DFT results

- AgAlGeSe<sub>4</sub> in I-4, temperature: 300 K: r2SCAN+rVV10 lattice thermal conductivity along the a axis 2.2 W/mK, lattice thermal conductivity along the b axis 2.2 W/mK, κ<sub>lat</sub> (c axis) 2.2 W/mK
- CuCrSbO<sub>6</sub> in P4<sub>2</sub>nm, temperature: 600 K: r2SCAN+U lattice thermal conductivity along the a axis 6.3 W/mK, lattice thermal conductivity along the b axis 6.3 W/mK, κ<sub>lat</sub> (c axis) 7.1 W/mK
- AgCuSc<sub>2</sub>O<sub>4</sub> in P-6m2, temperature: 600 K: r2SCAN lattice thermal conductivity along the a axis 7.8 W/mK, lattice thermal conductivity along the b axis 7.8 W/mK, κ<sub>lat</sub> (c axis) 10 W/mK
- Y2SeS2 in Immm, at 600 K: r2SCAN+rVV10 lattice contribution to the thermal conductivity 3.7 W/mK, lattice thermal conductivity without isotope scattering 3.7 W/mK, polycrystalline lattice thermal conductivity (100 nm grain size) 2.6 W/mK, thermal diffusivity of the lattice 2.5 mm²/s, volumetric heat capacity at constant volume 1.49 MJ/(m³ K), heat-capacity-weighted phonon–phonon linewidth in per cent of frequency 4.0
- SrPtTeO6 in P312, at 300 K: r2SCAN lattice contribution to the thermal conductivity 9.9 W/mK, lattice thermal conductivity without isotope scattering 10 W/mK, polycrystalline lattice thermal conductivity (100 nm grain size) 6.5 W/mK, thermal diffusivity of the lattice 4.6 mm²/s, volumetric heat capacity at constant volume 2.15 MJ/(m³ K), heat-capacity-weighted phonon–phonon linewidth in per cent of frequency 0.77
- 2H-AgGaO<sub>2</sub>, temperature: 600 K: r2SCAN lattice thermal conductivity along the a axis 8.8 W/mK, lattice thermal conductivity along the b axis 8.8 W/mK, κ<sub>lat</sub> (c axis) 12 W/mK
- Zr2FePtSb2 in I-42d, at 600 K: r2SCAN lattice thermal conductivity along the a axis 4.8 W/mK, lattice thermal conductivity along the b axis 4.8 W/mK, κ<sub>lat</sub> (c axis) 4.6 W/mK
- SrGe<sub>2</sub>P<sub>2</sub> in R-3m, temperature: 300 K: r2SCAN+rVV10 lattice thermal conductivity along the a axis 7.2 W/mK, lattice thermal conductivity along the b axis 7.2 W/mK, κ<sub>lat</sub> (c axis) 3.6 W/mK
- BaY<sub>2</sub>F<sub>8</sub> in C2/m, temperature: 600 K: r2SCAN lattice contribution to the thermal conductivity 1.7 W/mK, lattice thermal conductivity without isotope scattering 1.7 W/mK, polycrystalline lattice thermal conductivity (100 nm grain size) 1.6 W/mK, thermal diffusivity of the lattice 0.58 mm²/s, volumetric heat capacity at constant volume 2.86 MJ/(m³ K), heat-capacity-weighted phonon–phonon linewidth in per cent of frequency 7.8
- K<sub>2</sub>ReH<sub>9</sub> in P-62m, temperature: 300 K: r2SCAN lattice contribution to the thermal conductivity 1.1 W/mK, lattice thermal conductivity without isotope scattering 1.1 W/mK, polycrystalline lattice thermal conductivity (100 nm grain size) 0.97 W/mK, thermal diffusivity of the lattice 0.74 mm²/s, volumetric heat capacity at constant volume 1.54 MJ/(m³ K), heat-capacity-weighted phonon–phonon linewidth in per cent of frequency 7.1
- BaCe<sub>2</sub>CoS<sub>5</sub> in I4/mcm, temperature: 300 K: r2SCAN lattice contribution to the thermal conductivity 1.1 W/mK, lattice thermal conductivity without isotope scattering 1.1 W/mK, polycrystalline lattice thermal conductivity (100 nm grain size) 0.92 W/mK, thermal diffusivity of the lattice 0.67 mm²/s, volumetric heat capacity at constant volume 1.65 MJ/(m³ K), heat-capacity-weighted phonon–phonon linewidth in per cent of frequency 4.3
- MnSnO<sub>4</sub> in I-4m2, temperature: 300 K: r2SCAN+U lattice contribution to the thermal conductivity 14 W/mK, lattice thermal conductivity without isotope scattering 14 W/mK, polycrystalline lattice thermal conductivity (100 nm grain size) 9.3 W/mK, thermal diffusivity of the lattice 5.5 mm²/s, volumetric heat capacity at constant volume 2.54 MJ/(m³ K), heat-capacity-weighted phonon–phonon linewidth in per cent of frequency 2.1
- Ba<sub>3</sub>Hf<sub>2</sub>O<sub>7</sub> in I4/mmm, temperature: 300 K: r2SCAN lattice thermal conductivity along the a axis 5.1 W/mK, lattice thermal conductivity along the b axis 5.1 W/mK, κ<sub>lat</sub> (c axis) 2.7 W/mK
- Ba<sub>2</sub>ScGaS<sub>5</sub> in Cmc2<sub>1</sub>, temperature: 600 K: r2SCAN+rVV10 lattice contribution to the thermal conductivity 1.4 W/mK, lattice thermal conductivity without isotope scattering 1.4 W/mK, polycrystalline lattice thermal conductivity (100 nm grain size) 1.1 W/mK, thermal diffusivity of the lattice 0.86 mm²/s, volumetric heat capacity at constant volume 1.63 MJ/(m³ K), heat-capacity-weighted phonon–phonon linewidth in per cent of frequency 3.7
- TbB<sub>3</sub>O<sub>6</sub> in Pbcn, temperature: 300 K: r2SCAN lattice thermal conductivity along the a axis 3.5 W/mK, lattice thermal conductivity along the b axis 4.7 W/mK, κ<sub>lat</sub> (c axis) 8.8 W/mK
- Mg<sub>2</sub>Sn<sub>3</sub>O<sub>8</sub> in C2/m, temperature: 300 K: r2SCAN lattice thermal conductivity along the a axis 8.6 W/mK, lattice thermal conductivity along the b axis 12 W/mK, κ<sub>lat</sub> (c axis) 17 W/mK